Fe2GeO5 in P-1, No. 2 | hybrid DFT (HSE06) | unit cell volume (Z = 4): 353.6 Å³
cinnabar-type CdTe | DFT (r2SCAN) | cell volume V: 188.7 Å³ | number of formula units Z: 3
TiPo in P6_3/mmc, No. 194 | DFT (r2SCAN) | unit cell volume (Z = 2): 104.8 Å³
intermetallic HfCdGa2 in P4/mmm, No. 123 | DFT-PBEsol | unit cell volume (Z = 1): 70.32 Å³ | volume per atom: 17.58 Å³